DFT results

| crystal | symmetry | functional | result |
|---|---|---|---|
| VCrBe₄ | F4̄3m | r2SCAN | density 4.03 g/cm³; cohesive energy 4.15 eV/atom; states at Fermi level 0.25 per eV per atom |
| TlPaF₆ | P4₂/m | r2SCAN | density 6.39 g/cm³; energy above competing phases -26 meV/atom; cohesive energy 5.30 eV/atom |